According to r2SCAN+rVV10, Ba2BiTe (space group C2/m, #12) has a G-modulus of 14 GPa and a Young's modulus (Y) of 36 GPa. At the r²SCAN level, PbCu4(SeO3)4Br2 (space group C2/c, #15) shows a magnitude of the spin contribution to the copper magnetic moment in the presence of SOC of 0.65 Bohr magnetons. According to vdW-DF2, a (110) film of AuAg8 (~12 Å thick ({100} of the parent cubic lattice), outermost Ag replaced by In) has a work function of 4.1 eV. According to r²SCAN, KHg2 (space group Imma, #74) has an elastic tensor component C11 of 26.6 GPa, an elastic tensor component C12 of 10.0 GPa, an elastic tensor component C13 of 17.0 GPa, an elastic tensor component C22 of 20.7 GPa, an elastic tensor component C23 of 12.2 GPa and an elastic tensor component C33 of 21.5 GPa. According to r2SCAN+U, Cr2WO6 (space group Pbcn, #60) has a D_calc of 6.79 g cm⁻³ and an energy above the convex hull of competing phases of 65 meV/atom. In the lab, Cr2WO6 (P42/mnm) shows a density of 6.68 g/cm³. At the GGA-PBEsol level, SbAlF6 (space group R-3, #148) shows an isotropic shear modulus μ (Hill approximation) of 22.50 GPa, an E_Hill of 45.25 GPa, a C11 of 40.67 GPa, a C12 of -16.19 GPa and a C13 of 14.42 GPa. At the r²SCAN level, amorphous (In2O3)0.69(Ga2O3)0.31 (remark: a learned potential made the glass) shows a static relative permittivity εr of 14.828. According to a learned potential, amorphous (SiO2)0.758(La2O3)0.199(Al2O3)0.043 has a mass density ρm of 3.711 g cm⁻³, an atomic number density of 67.875 atoms/nm³ and a mean coordination of the cations of 5.000. At the GGA-PBEsol level, Fe3Cu4 (space group R3, #146) (constrained to the Fe3Ni4 lattice) shows an electronic density of states near the Fermi level (within about 0.2 eV) of 0.662 states/eV per atom, a spin polarization P close to the Fermi level of -31.92 % and a maximum local spin moment of 2.199 Bohr magnetons. At the r2SCAN+rVV10 level, Sr6AgN (space group C2/m, #12) shows an elastic tensor component C11 of 42.9 GPa, an elastic tensor component C12 of 12.0 GPa, an elastic tensor component C13 of 15.1 GPa, an elastic tensor component C22 of 29.4 GPa, an elastic tensor component C23 of 4.5 GPa and an elastic tensor component C33 of 38.4 GPa. According to r2SCAN+rVV10, RuAl(100) [Pm-3m] deposited on MgO(100) [Fm-3m] (remark: this method failed a lab check: work of separation) has a W_sep of 2.45 J m-2. At the r2SCAN with HSE06 band edges level, a terbium substitutional on strontium in tetragonal Sr2ZnMoO6 (remark: further charges may be stable; 4f levels left out) shows a (+/0) CTL above the VBM of 2.90 eV and a (+/0) CTL below the CBM of 0.74 eV. According to r²SCAN, Pr2Ni3Ge5 (space group Ibam, #72) has a G-modulus of 61.8 GPa, a Young's modulus (Y) of 157 GPa, a Poisson's ratio ν of 0.27, a D_calc of 7.89 g cm⁻³, a bulk modulus B of 113 GPa and an A^U of 0.15. At the r²SCAN level, Sc2MoAg (space group P4/mmm, #123) shows a Bader volume averaged over Sc sites of 11.7 Å^3, a Bader volume averaged over Mo sites of 26.6 Å^3 and a Bader volume averaged over Ag sites of 26.3 Å^3. According to r²SCAN, Ni8RuPt2 (space group P-1, #2) has a principal EFG component Vzz at the Ru site of -2.44 ×10²¹ V/m², an EFG asymmetry parameter η at the Ru site of 0.75, an unsigned quadrupole coupling constant (QCC) of Ru of 27.2 MHz and a maximum ruthenium nuclear quadrupole resonance (NQR) frequency of 7.49 MHz. At the r²SCAN level, Hg-1223 (Ba2Ca2Cu3HgO8) shows a ratio of bulk to shear moduli (K/G) of 2.48, a longitudinal acoustic velocity of 4.94 km s⁻¹, a S-wave velocity VS of 2.53 km s⁻¹, a Debye-averaged speed of sound of 2.83 km s⁻¹, a Debye temperature of 343 K and a glass limit of κ_lat of 0.92 W/m-K. At the LDA+U level, PtO2 (space group P-3m1, #164) (constrained to the NiO2 lattice) (remark: doubtful: it relaxed to a cell whose proportions differ from the given one's by over 8%) shows a wavenumber of the lowest-lying optical phonon at the Brillouin zone centre (negative if imaginary) of 607.6 1/cm. At the r²SCAN level, LaPt4Zn (space group F-43m, #216) shows an optical dielectric constant (real part, 633 nm) of 7.3 and an imaginary part of the dielectric constant at a wavelength of 633 nm of 23. At the MACE-MPA-0 (machine-learned potential) level, Co3Al2Se6 (space group R3, #146) shows an isotropic shear modulus μ (Hill approximation) of 17.85 GPa, an E_Hill of 47.44 GPa, a C11 of 71.66 GPa, a C12 of 35.69 GPa, a C13 of 27.34 GPa and a C33 of 93.41 GPa. At the PBE0 level, MgCdZn2Te4 (space group P-4m2, #115) shows a computed Eg of 2.8 eV. At the HSE level, Cl on O's site in Pd(NO3)2 (space group P21/c) (site 4e at 0.03 0.19 0.21) shows a (+/0) CTL above the VBM of 0.91 eV, a (+/0) CTL below the CBM of 2.63 eV, a (0/-) CTL above the VBM of 2.22 eV and a (0/-) CTL below the CBM of 1.32 eV. According to r²SCAN, Ni2Pt (space group P-1, #2) has a magnetization of 0.62 T and a degree of spin polarisation at the Fermi energy of -75 %. According to r²SCAN, Au8Ge2Bi (space group C2/m, #12) has a density of states at the Fermi level with spin-orbit coupling of 0.35 per eV per atom. At the GGA-PBEsol level, γ-MnS (space group P63mc) (at 2 GPa) (remark: not the ground state) shows an electronic density of states near the Fermi level (within about 0.2 eV) of 0.608 states/eV per atom, an average band velocity magnitude at EF of 2.135 10⁵ m/s, a spin polarization P close to the Fermi level of -42.80 %, a maximum local spin moment of 4.189 Bohr magnetons, a MAE (positive for easy axis) of -0.011 meV/atom and a magnetocrystalline anisotropy energy density (positive for an easy axis) of -0.083 MJ/m³. Measurements on MnS (wurtzite, P63mc) at ambient pressure find an ordered moment of 5 μB (for Mn).